According to r²SCAN+rVV10, amorphous Si25.46O64.04B7.06Na2.64Al0.8 (remark: a learned potential made the glass) has a phonon entropy at 300 K of 1.76 k_B per atom and a ZPE of 107 meV/atom.
At the DFT (r2SCAN) level, LiB6C (Amm2) shows a C_V at 50 K of 0.8 J/(mol K), a C_V at 100 K of 10.4 J/(mol K), a C_V at 200 K of 49.6 J/(mol K), a C_V at 298 K of 89.6 J/(mol K), a C_V at 600 K of 156.0 J/(mol K) and a C_V at 1000 K of 181.6 J/(mol K).
At the DFT (r2SCAN) level, Ti2TaAl (P4/mmm) shows an E_hull of 54 meV/atom, a cohesive energy of the solid of 5.45 eV per atom, a DOS at E_F of 0.81 per eV per atom, a band value of the electronic specific heat coefficient of 7.68 mJ/(mol K²), a ρ of 7.42 g/cm³ and a DFT+SOC formation energy of -0.228 eV per atom.
According to DFT (r2SCAN), Sr2CaYS4 (P2/m) has an E_hull of 28 meV/atom, a cohesive energy of the solid of 5.09 eV per atom, a DOS at E_F of 0.23 per eV per atom, a band value of the electronic specific heat coefficient of 4.32 mJ/(mol K²) and a ρ of 3.68 g/cm³.
At the DFT (r2SCAN) level, alpha-niobium(IV) oxide (NbO2) shows a C_V at 50 K of 6.3 J/(mol K), a C_V at 100 K of 21.6 J/(mol K), a C_V at 200 K of 45.0 J/(mol K), a C_V at 298 K of 57.3 J/(mol K), a C_V at 600 K of 69.3 J/(mol K) and a C_V at 1000 K of 72.9 J/(mol K). When it is measured, the heat capacity is 57.5 J/(mol K) (298 K).
According to PBEsol+DMFT, Mg2MnN3 (P-1) (uniaxial strain ∥ [001]: -2%) has an electronic specific-heat coefficient γ of 15.576 mJ/(mol K²).
According to DFT (r2SCAN), Sc4RhPt2 (R-3m) has an E_hull of 0.0 meV/atom, a cohesive energy of the solid of 5.85 eV per atom, a DOS at E_F of 0.37 per eV per atom, a band value of the electronic specific heat coefficient of 6.16 mJ/(mol K²), a ρ of 8.32 g/cm³ and a DFT+SOC formation energy of -1.142 eV per atom.
According to DFT (r2SCAN), Ca2CoRh4B4 (Fmmm) has an E_hull of 36 meV/atom, a cohesive energy of the solid of 5.64 eV per atom, a DOS at E_F of 0.35 per eV per atom, a band value of the electronic specific heat coefficient of 9.0 mJ/(mol K²) and a ρ of 6.93 g/cm³.
According to DFT (r2SCAN), Co9Zr glass (remark: a learned potential made the glass) has a phonon entropy at 300 K of 3.72 k_B per atom and a ZPE of 34.7 meV/atom.
At the PBEsol+DMFT level, W3MoC4 (Amm2) shows an electronic specific-heat coefficient γ of 3.192 mJ/(mol K²).
According to DFT (r2SCAN), Ca4InSn2 (R-3m) has an E_hull of 91 meV/atom, a cohesive energy of the solid of 3.10 eV per atom, a DOS at E_F of 0.47 per eV per atom, a band value of the electronic specific heat coefficient of 7.84 mJ/(mol K²), a ρ of 3.88 g/cm³ and a DFT+SOC formation energy of -0.638 eV per atom.
According to r²SCAN, quasi-harmonic to first order, at constant pressure, with the electrons' part, if any, SrLu2O4 (strontium lutetium oxide) (Pnma) has a C_P (r²SCAN, T = 300 K) of 148.4 J/(mol K).
According to DFT (r2SCAN), Ba5Ca2Nb3O15 (I4/m) has an E_hull of 39 meV/atom, a cohesive energy of the solid of 6.19 eV per atom, a DOS at E_F of 0.30 per eV per atom, a band value of the electronic specific heat coefficient of 17.5 mJ/(mol K²) and a ρ of 5.67 g/cm³.
According to DFT (r2SCAN), Ti2FePt9 (P4/mmm) has an E_hull of 0.0 meV/atom, a cohesive energy of the solid of 6.16 eV per atom, a DOS at E_F of 0.39 per eV per atom, a band value of the electronic specific heat coefficient of 11.0 mJ/(mol K²), a ρ of 17.69 g/cm³ and a DFT+SOC formation energy of -0.711 eV per atom.
According to DFT (r2SCAN), ScFe2Si2 (Pbcm) has a phonon entropy S_ph(50 K) of 3.0 J/(mol K), a phonon entropy S_ph(100 K) of 20.0 J/(mol K), a phonon entropy S_ph(200 K) of 68.0 J/(mol K), a phonon entropy S_ph(298 K) of 107.5 J/(mol K), a phonon entropy S_ph(600 K) of 188.0 J/(mol K) and a phonon entropy S_ph(1000 K) of 250.0 J/(mol K).
According to DFT (r2SCAN), La2Mn2Fe15 (R-3m) has an E_hull of 112 meV/atom, a cohesive energy of the solid of 4.33 eV per atom, a DOS at E_F of 0.70 per eV per atom, a band value of the electronic specific heat coefficient of 31.3 mJ/(mol K²) and a ρ of 7.34 g/cm³.
According to DFT (r2SCAN), SrIrGe2 (Cmcm) has an E_hull of 10 meV/atom, a cohesive energy of the solid of 4.82 eV per atom, a DOS at E_F of 0.43 per eV per atom, a band value of the electronic specific heat coefficient of 4.08 mJ/(mol K²), a ρ of 8.29 g/cm³ and a DFT+SOC formation energy of -0.647 eV per atom.
According to DFT (r2SCAN), LaY2MgCo (P4/mmm) has an E_hull of 114 meV/atom, a cohesive energy of the solid of 3.71 eV per atom, a DOS at E_F of 1.30 per eV per atom, a band value of the electronic specific heat coefficient of 15.30 mJ/(mol K²) and a ρ of 4.50 g/cm³.
At the r²SCAN, harmonic level, Dy2Pt2Pb (P4/mbm) shows an upper edge divided by lower edge of the lowest-frequency gap in the r2SCAN phonon spectrum (set to 1 without a gap) of 1, a ZPVE (r²SCAN) of 15.7 meV/atom and a r²SCAN-calculated S_vib at 298 K of 246.5 J/(mol K).
At the DFT (r2SCAN) level, Ta3W (P4/mmm) shows a wavenumber of the lowest-lying optical phonon at the Brillouin zone centre (negative if imaginary) of 118.7 1/cm, a mean coefficient of linear thermal expansion at T = 300 K of 5.875 ppm/K, a Grüneisen constant γ at 300 K of 1.717, a heat capacity at constant pressure (300 K) of 100.04 J/(mol K) and an entropy (298.15 K) of 152.96 J/(mol K).
At the DFT (r2SCAN) level, HfCoPtZn (F-43m) shows an E_hull of 26 meV/atom, a cohesive energy of the solid of 5.21 eV per atom, a DOS at E_F of 0.28 per eV per atom, a band value of the electronic specific heat coefficient of 2.60 mJ/(mol K²), a ρ of 13.68 g/cm³ and a DFT+SOC formation energy of -0.653 eV per atom.
At the r²SCAN+rVV10 level, CuHgInTe3 (Cm) shows an E_hull of 4 meV/atom, a cohesive energy of the solid of 2.78 eV per atom, a DOS at E_F of 0.002 per eV per atom, a band value of the electronic specific heat coefficient of 0.024 mJ/(mol K²), a ρ of 6.72 g/cm³ and a DFT+SOC formation energy of -0.273 eV per atom.
At the DFT (r2SCAN) level, Ta2W4Mo (R-3m) shows an E_hull of 0.0 meV/atom, a cohesive energy of the solid of 7.76 eV per atom, a DOS at E_F of 0.37 per eV per atom, a band value of the electronic specific heat coefficient of 6.09 mJ/(mol K²), a ρ of 17.29 g/cm³ and a DFT+SOC formation energy of -0.126 eV per atom.
According to r²SCAN+rVV10, amorphous As50In10Ge8Se32 (remark: a learned potential made the glass) has a phonon entropy at 300 K of 4.77 k_B per atom and a ZPE of 26.9 meV/atom.